Q: What does r2SCAN+rVV10 give for face-centered cubic Au(111)/rhombohedral RbLuSe₂(101̄4)?
A: The shortest interatomic distance across the interface is 2.64 angstrom and the dipole-induced potential shift at the interface is 1.69 eV.